{"compound": "Pd6Si4Y", "space_group": "P-6m2", "method": "r2SCAN", "mean interband ε2 from 800 to 2500 nm": 35}